DFT results

Crystal, Symmetry, Method, Result
HfGe₂, Cmcm, r2SCAN, volume of the unit cell (Z = 4) 213.5 Å³; volume per atom 17.79 Å³
RaMn(SO₄)₂, C2/m, r²SCAN+U, unit cell volume 364.1 Å³; number of formula units Z 2
Rb₂SrZn₂S₄, C2/m, SevenNet-0 (machine-learned potential), cell volume 493.1 Å³; number of atoms in the cell 18
ScHf₂Sn, Cmcm, r2SCAN, unit-cell volume 372.5 Å³; number of atoms in the cell 16
CoP, Pnma, PBEsol, cell volume V (8 atoms) 88.48 Å³; volume per atom 11.06 Å³
ordered RhPdSb₀.₅As₀.₅, P4mm, HSE06, cell volume 98.19 Å³; number of atoms in the cell 6
NaTa₆Ni₃₀Cu₆Te₆, Cmmm, r²SCAN+rVV10, unit-cell volume (98 atoms) 1435 Å³; volume per atom 14.64 Å³
Cs₂RbPtO₂, Pnnm, r²SCAN+rVV10, unit cell volume 319.7 Å³; number of atoms in the cell 12
zinc blende GaN, F4̄3m, PBEsol, unit cell volume (8 atoms) 90.90 Å³; volume per atom 11.36 Å³
HgIn₁₅O₂₄, P2/c, r2SCAN, cell volume 1058 Å³; number of atoms in the cell 80; volume per atom 13.22 Å³
Mg₂Al₂S₃Te₂, P3̄m1, rVV10, unit-cell volume 221.4 Å³; number of atoms in the cell 9
BiPO₄, Cmcm, MACE-MPA-0 (machine-learned potential), volume of the conventional unit cell 332.1 Å³; number of atoms in the cell 24
hexagonal CdTe, -, PBEsol, volume of the unit cell (4 atoms) 137.5 Å³
BN, P6̄m2, LDA, cell volume 34.00 Å³; number of formula units Z 2
ZnSnN2, R-3m, PET-OMAD-S+D3(BJ) (machine-learned potential), "unit cell volume (hexagonal axes, Z = 3) 130.2 Å³"
ZnGeN₂, R3m, PET-OMAD-S+D3(BJ) (machine-learned potential), conventional cell volume (hexagonal axes) 135.2 Å³; number of atoms in the cell 12; volume per atom 11.27 Å³